{"compound": "CsTe₄", "space_group": "P2₁/c, monoclinic", "method": "HSE", "cell volume V (Z = 4) [Å³]": 848.8}
{"compound": "PdAg₂", "space_group": "C2/m, monoclinic", "method": "r²SCAN", "unit-cell volume (Z = 4) [Å³]": 196.4}
{"compound": "Sn2TiPbO6", "space_group": "P4mm", "method": "MACE-MPA-0 (machine-learned potential)", "remark": "doubtful: it relaxed to a cell whose proportions differ from the given one's by over 8%", "cell volume V [Å³]": 147.3, "number of formula units Z": 1}
{"compound": "Co₂Pt₂Ni₃", "space_group": "I4/mmm, tetragonal", "method": "EAM (force field)", "conventional cell volume (Z = 2) [Å³]": 168.9}
{"compound": "Y₂SiMoO₈", "space_group": "I4̄, tetragonal", "method": "HSE", "unit cell volume (24 atoms) [Å³]": 277.1}
{"compound": "AgAuAl2S4", "space_group": "I-4", "method": "TM", "volume of the unit cell [Å³]": 331.1, "number of formula units Z": 2}
{"compound": "Sn₅Pb₂Si₃", "space_group": "Imm2, orthorhombic", "method": "r²SCAN", "cell volume [Å³]": 624.5, "number of formula units Z": 2, "volume per atom [Å³]": 31.23}
{"compound": "half-Heusler LuPtBi", "method": "HSEsol", "unit cell volume (Z = 4) [Å³]": 282.1}
{"compound": "Mn₂Pd₅Al", "space_group": "Pbam, orthorhombic", "method": "r²SCAN", "conventional cell volume [Å³]": 234.6, "number of atoms in the cell": 16}
{"compound": "RuB", "space_group": "P6̄m2, hexagonal", "method": "GGA-PBEsol", "volume of the unit cell [Å³]": 19.83, "number of formula units Z": 1}
{"compound": "CaInGaO₄", "space_group": "Pnma, orthorhombic", "method": "r²SCAN", "cell volume [Å³]": 369.9, "number of atoms in the cell": 28, "volume per atom [Å³]": 13.21}
{"compound": "CoRe₂O₈·4H₂O", "space_group": "P1̄, triclinic", "method": "r2SCAN+U+rVV10", "cell volume V (Z = 1) [Å³]": 252.1}
{"compound": "Cu3GeF8", "space_group": "C222", "method": "r²SCAN", "conventional cell volume (24 atoms) [Å³]": 323.0}
{"compound": "V3PdAu", "space_group": "Fmm2", "method": "vdW-DF2", "volume of the unit cell (Z = 4) [Å³]": 316.3}
{"compound": "alpha-PbO2-type SiO₂", "method": "PET-MAD-S 1.6 (machine-learned potential)", "cell volume V [Å³]": 91.83, "number of formula units Z": 4, "volume per atom [Å³]": 7.652}
{"compound": "Rh2O3(II)-type Al₂O₃", "method": "SCAN+rVV10", "unit cell volume (20 atoms) [Å³]": 164.7}
{"compound": "BaCaS2", "space_group": "R-3m", "method": "PBEsol+D3(BJ)", "unit cell volume (hexagonal axes, 12 atoms) [Å³]": 309.6, "volume per atom [Å³]": 25.80}
{"compound": "Cs₂BaCd₂Se₄", "space_group": "C2/m, monoclinic", "method": "r²SCAN", "cell volume V [Å³]": 644.7, "number of formula units Z": 2}
{"compound": "B2 RuTa", "space_group": "Pm-3m", "method": "optB88-vdW", "unit-cell volume [Å³]": 31.98, "number of formula units Z": 1}
{"compound": "Ta3HfW2", "space_group": "P4/mmm", "method": "optB88-vdW", "cell volume (6 atoms) [Å³]": 107.9, "volume per atom [Å³]": 17.98}
{"compound": "ScGaO₃", "space_group": "R32, rhombohedral", "method": "SevenNet-l3i5 (machine-learned potential)", "unit cell volume (hexagonal axes) [Å³]": 330.5, "number of atoms in the cell": 30}
{"compound": "ordered Sn₀.₁₂₅Ge₀.₈₇₅B₃", "space_group": "Cm, monoclinic", "method": "HSE", "unit cell volume [Å³]": 690.6, "number of atoms in the cell": 64}
{"compound": "Co₃Ni₃Sb₂", "space_group": "P4mm, tetragonal", "method": "DFT-LDA", "unit-cell volume [Å³]": 95.66, "number of formula units Z": 1}
{"compound": "Au5BO4", "space_group": "P-1", "method": "r²SCAN", "cell volume V (Z = 8) [Å³]": 1178, "volume per atom [Å³]": 14.73}
{"compound": "YPd", "space_group": "Pm3̄m, cubic", "method": "r²SCAN", "cell volume [Å³]": 42.80, "number of atoms in the cell": 2}
{"compound": "Na₂S₅", "space_group": "Pba2, orthorhombic", "method": "r²SCAN", "unit cell volume (14 atoms) [Å³]": 319.6, "volume per atom [Å³]": 22.83}
{"compound": "Hg2FeWO6", "space_group": "P-1", "method": "r2SCAN+U", "unit cell volume [Å³]": 244.6, "number of formula units Z": 2}
{"compound": "K3NaF4", "space_group": "Pm-3m", "method": "optB88-vdW", "cell volume V (8 atoms) [Å³]": 142.6}
{"compound": "In4NSbPAs", "space_group": "Cm", "method": "MACE-MPA-0 (machine-learned potential)", "conventional cell volume (Z = 2) [Å³]": 415.4}
{"compound": "L12 Ni₃Sn", "space_group": "Pm3̄m, cubic", "method": "PET-OMAD-S (machine-learned potential)", "cell volume V [Å³]": 49.70, "number of formula units Z": 1}
{"compound": "NaSbF₆", "space_group": "Fm3̄m, cubic", "method": "GGA-PBEsol", "unit cell volume [Å³]": 588.9, "number of formula units Z": 4}
{"compound": "LuAg₅", "space_group": "C2/m, monoclinic", "method": "SOGGA", "unit cell volume (Z = 2) [Å³]": 212.9}